DFT results

* Cs₄OF₂ (Pbam): r²SCAN+rVV10 shifted to the HSE06 gap direct absorption onset at α = 1 μm⁻¹ 3.56 eV, theoretical blueshift of the absorption onset from the bandgap 0.31 eV, direct absorption onset at α = 10 μm⁻¹ 4.08 eV, direct contribution to the absorption coefficient at 589 nm 0.00 per μm, maximum theoretical PV efficiency for a 0.5-micrometer-thick absorber (direct absorption only) 1.1 %
* C₂₀H₁₆ (P1̄): r²SCAN+rVV10 shifted to the HSE06 gap direct absorption onset at α = 1 μm⁻¹ 3.77 eV, theoretical blueshift of the absorption onset from the bandgap 0.06 eV, direct absorption onset at α = 10 μm⁻¹ 4.11 eV, direct contribution to the absorption coefficient at 589 nm 0.00 per μm, maximum theoretical PV efficiency for a 0.5-micrometer-thick absorber (direct absorption only) 0.3 %
* double perovskite WMgGdNaO₆: r²SCAN shifted to the HSE06 gap direct absorption onset at α = 1 μm⁻¹ 5.12 eV, theoretical blueshift of the absorption onset from the bandgap 0.13 eV, direct absorption onset at α = 10 μm⁻¹ 5.24 eV, direct contribution to the absorption coefficient at 589 nm 0.00 per μm, maximum theoretical PV efficiency for a 0.5-micrometer-thick absorber (direct absorption only) 0.0 %
* BeLiBr₃ (P2₁/m): r²SCAN+rVV10 shifted to the HSE06 gap direct absorption onset at α = 1 μm⁻¹ 6.08 eV, theoretical blueshift of the absorption onset from the bandgap 0.21 eV, direct absorption onset at α = 10 μm⁻¹ 6.81 eV, direct contribution to the absorption coefficient at 589 nm 0.00 per μm, maximum theoretical PV efficiency for a 0.5-micrometer-thick absorber (direct absorption only) 0.0 %
* tavorite-type VPO₄F: r²SCAN+U shifted to the HSE06 gap direct absorption onset at α = 1 μm⁻¹ 3.04 eV, theoretical blueshift of the absorption onset from the bandgap 0.18 eV, direct absorption onset at α = 10 μm⁻¹ 3.96 eV, direct contribution to the absorption coefficient at 589 nm 0.00 per μm, maximum theoretical PV efficiency for a 0.5-micrometer-thick absorber (direct absorption only) 3.7 %
* Ga₂CsH₃P₂O₁₀ (P2₁/c): r²SCAN shifted to the HSE06 gap direct absorption onset at α = 1 μm⁻¹ 7.43 eV, theoretical blueshift of the absorption onset from the bandgap 0.89 eV, direct absorption onset at α = 10 μm⁻¹ 8.30 eV, direct contribution to the absorption coefficient at 589 nm 0.00 per μm, maximum theoretical PV efficiency for a 0.5-micrometer-thick absorber (direct absorption only) 0.0 %
* TiNa₂Te₃O₁₂ (C2/m): r²SCAN shifted to the HSE06 gap direct absorption onset at α = 1 μm⁻¹ 3.99 eV, theoretical blueshift of the absorption onset from the bandgap 0.72 eV, direct absorption onset at α = 10 μm⁻¹ 4.35 eV, direct contribution to the absorption coefficient at 589 nm 0.00 per μm, maximum theoretical PV efficiency for a 0.5-micrometer-thick absorber (direct absorption only) 0.1 %
* BaZnAlF7 (P21/c): r²SCAN shifted to the HSE06 gap direct absorption onset at α = 1 μm⁻¹ 9.03 eV, theoretical blueshift of the absorption onset from the bandgap 0.80 eV, direct absorption onset at α = 10 μm⁻¹ 9.67 eV, direct contribution to the absorption coefficient at 589 nm 0.00 per μm, maximum theoretical PV efficiency for a 0.5-micrometer-thick absorber (direct absorption only) 0.0 %
* C₁₂H₂₄B₂F₈GdNa₅O₂₁ (R32): r²SCAN+rVV10 shifted to the HSE06 gap direct absorption onset at α = 1 μm⁻¹ 7.13 eV, theoretical blueshift of the absorption onset from the bandgap 0.14 eV, direct absorption onset at α = 10 μm⁻¹ 7.81 eV, direct contribution to the absorption coefficient at 589 nm 0.00 per μm, maximum theoretical PV efficiency for a 0.5-micrometer-thick absorber (direct absorption only) 0.0 %
* ZrThF₈ (P2₁/c): r²SCAN shifted to the HSE06 gap direct absorption onset at α = 1 μm⁻¹ 8.45 eV, theoretical blueshift of the absorption onset from the bandgap 0.20 eV, direct absorption onset at α = 10 μm⁻¹ 8.86 eV, direct contribution to the absorption coefficient at 589 nm 0.00 per μm, maximum theoretical PV efficiency for a 0.5-micrometer-thick absorber (direct absorption only) 0.0 %
* Bi₃NF₆ (Pbcm): r²SCAN shifted to the HSE06 gap + spin-orbit coupling direct absorption onset at α = 1 μm⁻¹ 3.74 eV, theoretical blueshift of the absorption onset from the bandgap 0.10 eV, direct absorption onset at α = 10 μm⁻¹ 4.62 eV, direct contribution to the absorption coefficient at 589 nm 0.00 per μm, maximum theoretical PV efficiency for a 0.5-micrometer-thick absorber (direct absorption only) 0.5 %
* gamma-TeO₂: r²SCAN shifted to the HSE06 gap direct absorption onset at α = 1 μm⁻¹ 4.47 eV, theoretical blueshift of the absorption onset from the bandgap 0.22 eV, direct absorption onset at α = 10 μm⁻¹ 4.72 eV, direct contribution to the absorption coefficient at 589 nm 0.00 per μm, maximum theoretical PV efficiency for a 0.5-micrometer-thick absorber (direct absorption only) 0.0 %
* C12H16Cl2O2 (P21/c): r²SCAN+rVV10 shifted to the HSE06 gap direct absorption onset at α = 1 μm⁻¹ 4.48 eV, theoretical blueshift of the absorption onset from the bandgap 0.02 eV, direct absorption onset at α = 10 μm⁻¹ 4.54 eV, direct contribution to the absorption coefficient at 589 nm 0.00 per μm, maximum theoretical PV efficiency for a 0.5-micrometer-thick absorber (direct absorption only) 0.0 %
* Mo₂MgCaO₈ (I4̄m2): r²SCAN shifted to the HSE06 gap direct absorption onset at α = 1 μm⁻¹ 5.40 eV, theoretical blueshift of the absorption onset from the bandgap 0.18 eV, direct absorption onset at α = 10 μm⁻¹ 5.64 eV, direct contribution to the absorption coefficient at 589 nm 0.00 per μm, maximum theoretical PV efficiency for a 0.5-micrometer-thick absorber (direct absorption only) 0.0 %
* HgK₂Br₂Cl₂ (Pbam): r²SCAN+rVV10 shifted to the HSE06 gap direct absorption onset at α = 1 μm⁻¹ 3.81 eV, theoretical blueshift of the absorption onset from the bandgap 0.53 eV, direct absorption onset at α = 10 μm⁻¹ 4.06 eV, direct contribution to the absorption coefficient at 589 nm 0.00 per μm, maximum theoretical PV efficiency for a 0.5-micrometer-thick absorber (direct absorption only) 0.6 %
* BaMgCrF7 (P21/c): r²SCAN+U shifted to the HSE06 gap direct absorption onset at α = 1 μm⁻¹ 6.01 eV, theoretical blueshift of the absorption onset from the bandgap 0.13 eV, direct absorption onset at α = 10 μm⁻¹ 8.64 eV, direct contribution to the absorption coefficient at 589 nm 0.00 per μm, maximum theoretical PV efficiency for a 0.5-micrometer-thick absorber (direct absorption only) 0.0 %